First-principles data

We ran r²SCAN on La4Ni2Ag5 (space group No. 10) and found that its avg. Bader charge (La) is 1.37 e, its avg. Bader charge (Ni) is -0.91 e and its avg. Bader charge (Ag) is -0.74 e. When Ba3Pd3In8 (space group Immm) is calculated with r²SCAN, the lightness in the CIE L*a*b* color space is 79, the CIELAB red-green coordinate a* is 0.00, the CIELAB b* (+ yellow, − blue) is -1 and the CIELAB chroma C* is 1. When RbCrSe2 (space group No. 166) (↑↑↓↓ spin order) is calculated with r²SCAN, the magnetic moment per atom is 0.00 μB/atom. When YMn2Si2 (space group I4/mmm) is calculated with r²SCAN, the G is 89.8 GPa, the tensile modulus is 218 GPa, the Poisson's ratio is 0.22, the ρ_calc is 5.36 g/cm^3, the K is 128 GPa and the universal elastic anisotropy index is 0.40. Experimentally, YMn2Si2 (I4/mmm) has a density of 5.18 g/cm³ (ThCr2Si2 type, powder, 293 K, from lattice constants, neutron diffraction). We ran r²SCAN on Y2CoAgC (space group P4/mmm) and found that its electric field gradient V_zz at Y is -15.1 ×10²¹ V/m², its EFG asymmetry parameter η at the Y site is 0.18, its electric field gradient V_zz at Co is -7.80 ×10²¹ V/m², its EFG asymmetry parameter η at the Co site is 0.00, its Co quadrupolar coupling constant C_Q (absolute value) is 79.3 MHz and its highest pure quadrupole resonance frequency of cobalt is 17.0 MHz. When Tl2PuGeSe4 (space group No. 10) is calculated with r²SCAN+rVV10, the Pu–Se nearest-neighbor distance is 2.79 Å, the Ge–Se nearest-neighbor distance is 2.81 Å and the Tl–Se nearest-neighbor distance is 3.26 Å. When Bi2Fe2O5 (space group No. 9) is calculated with r²SCAN+U+rVV10, the ρ_calc is 7.99 g/cm^3 and the ΔE vs. competing phases is 142 meV/atom. When a film of α-Al(110) on cubic GaN(110) is calculated with r²SCAN+rVV10 (remark: this method failed a lab check: work of separation), the interfacial work of separation is 2.18 J m⁻². When the (11-20) facet of stillwellite-type BaBAsO5 (terminated by 2 O over 2 O, Ba2As2, 2 O, B (out of BaBAs), O, 2 O, a half layer of O and 2 B, from the bulk band edges) is calculated with r²SCAN, the surface electron affinity is 2.63 eV. When a neutral vanadium self-interstitial in VSiC2 (space group No. 156) (supercell of 48 atoms) is calculated with PBEsol, the density of states within about 0.4 eV of the Fermi energy is 0.458 states/eV per atom. When the (10-10) facet of Zr5Pb3Se (space group No. 193) (terminated by ZrPbSe over Zr and, on the other side, terminated by Zr over Zr and Pb) is calculated with r²SCAN, the γ_avg is 1.43 J m⁻² and the average of the principal surface stresses (mean of both faces, tension positive) is 1.1 N/m. When Rb3SrZn2F9 (space group No. 164) is calculated with r²SCAN shifted to the HSE06 gap, the energy at which direct absorption first reaches 1 per micrometre is 7.88 eV, the calculated excess of the optical onset over the energy gap is 0.79 eV, the energy at which direct absorption first reaches 10 per micrometre is 8.78 eV, the α_dir(589 nm) is 0.00 per μm and the photovoltaic efficiency limit of a 0.5 μm film from direct optical transitions is 0.0 %. We ran HSE06 on Na2HgSiSe4 (space group No. 121) and found that its lowest zone-center optical phonon frequency (negative if imaginary) is 32.60 cm-1. When LiO2I (space group No. 15) is calculated with AM05 (remark: doubtful: it includes the strain energy of another functional's geometry), the formation energy from the elements is -0.79 eV/atom. We ran PBEsol on ScGa3Al3N7 (space group No. 8) and found that its formation energy from the elements is -1.12 eV/atom. We ran r²SCAN shifted to the HSE06 gap on NdOsH5 (space group No. 63) (remark: 4f levels left out) and found that its calculated excess of the optical onset over the energy gap is 0.06 eV, its energy at which direct absorption first reaches 10 per micrometre is 2.61 eV, its α_dir(589 nm) is 0.00 per μm and its photovoltaic efficiency limit of a 0.5 μm film from direct optical transitions is 11.3 %. We ran PBEsol on Ti3TaIn2 (space group No. 164) and found that its formation energy from the elements is -0.17 eV/atom. We ran r²SCAN on BaCuZn3 (space group No. 63) and found that its Cu quadrupolar coupling constant C_Q (absolute value) is 19.4 MHz and its highest pure quadrupole resonance frequency of copper is 9.71 MHz. When Cd2Zn3Se4Te (space group R3m) (on the lattice of Mg2Zn3Se4Te) is calculated with SevenNet-0 (machine-learned potential), the lowest zone-center optical phonon frequency (negative if imaginary) is 20.44 cm-1. When YSc (space group No. 51) is calculated with r²SCAN, the spectral width of the hyperbolic regime is 0.00 eV and the average interband contribution to Im(ε) in the 800–2500 nm range is 27. We ran r²SCAN on TiCr2 (space group No. 227) and found that its G is 79.5 GPa, its tensile modulus is 212 GPa, its Poisson's ratio is 0.33, its ρ_calc is 6.35 g/cm^3, its K is 213 GPa and its universal elastic anisotropy index is 0.09. As measured, TiCr2 (C14, P63/mmc) has a bulk modulus of 159 GPa. We ran r²SCAN on La2Ir4Sn3Ge (space group No. 115) and found that its avg. Bader charge (La) is 1.65 e, its avg. Bader charge (Ir) is -1.25 e, its avg. Bader charge (Sn) is 0.52 e and its avg. Bader charge (Ge) is 0.16 e. When La2NiPt3P4 (space group No. 115) is calculated with r²SCAN, the abs. cross section per particle volume (small sphere in water, 400–700 nm) is 15 μm²/μm³ and the abs. cross section per particle volume (small sphere in water, 700–1350 nm) is 7.1 μm²/μm³. We ran r²SCAN+rVV10 on Sb2TeS2 (space group No. 166) and found that its formation energy from the elements is -0.15 eV/atom. We ran HSE06 + spin-orbit coupling on holes in Si5O(PO4)6 (space group R-3) (remark: The holes are so heavy that they may hop rather than move in bands, which the calculation assumes) and found that its Seebeck coefficient at 600 K and a carrier concentration of 1e+18 cm⁻³ is 783 μV K⁻¹, its Seebeck coefficient at 600 K and a carrier concentration of 1e+19 cm⁻³ is 585 μV K⁻¹, its Seebeck coefficient at 600 K and a carrier concentration of 1e+20 cm⁻³ is 386 μV K⁻¹ and its Seebeck coefficient at 600 K and a carrier concentration of 1e+21 cm⁻³ is 185 μV K⁻¹. We ran r²SCAN on the point defect O_i in baddeleyite (zirconium(IV) oxide) and found that its E(2+/0) - E_VBM is 0.23 eV and its E(0/2-) - E_VBM is 1.66 eV. We ran r²SCAN on V2NiSi (space group No. 123) and found that its R at λ = 450 nm is 51 %, its R at λ = 550 nm is 53 %, its R at λ = 633 nm is 58 % and its R at λ = 650 nm is 59 %. We ran HSE06 on ZrSiC2 (space group No. 156) (biaxially strained by +2.4% in the (0001) plane, cell otherwise fixed) and found that its calculated E_g is 1.68 eV. We ran r²SCAN on HfTa4Ir5 (space group No. 123) and found that its imaginary part of the dielectric constant due to interband transitions at 0.5 eV is 32, its imaginary part of the dielectric constant due to interband transitions at 0.75 eV is 20, its imaginary part of the dielectric constant due to interband transitions at 1 eV is 7.3, its imaginary part of the dielectric constant due to interband transitions at 1.25 eV is 4.7, its imaginary part of the dielectric constant due to interband transitions at 1.5 eV is 6.0 and its imaginary part of the dielectric constant due to interband transitions at 2 eV is 15. When Sr2MgPd4Al3 (space group No. 115) is calculated with r²SCAN, the imaginary part of the dielectric constant due to interband transitions at 0.5 eV is 90, the imaginary part of the dielectric constant due to interband transitions at 0.75 eV is 45, the imaginary part of the dielectric constant due to interband transitions at 1 eV is 39, the imaginary part of the dielectric constant due to interband transitions at 1.25 eV is 27, the imaginary part of the dielectric constant due to interband transitions at 1.5 eV is 18 and the imaginary part of the dielectric constant due to interband transitions at 2 eV is 9.7. When the point defect In_Mg in Ca2MgO3 (space group No. 164) is calculated with the study of a defect (r²SCAN, against HSE06's band edges, with one trapped carrier's self-interaction removed), the energy of formation of the defect with the Fermi energy at the gap centre, in the growth limit that favours it is -0.38 eV and the ΔH_f of the defect at E_F = E_VBM + E_g/2 on its energetically preferred site, in its most favorable growth limit is -0.38 eV. We ran r²SCAN on La3Cu3Sb4 (space group No. 220) and found that its specific isochoric heat capacity c_v at T = 298 K is 0.221 J/(g K).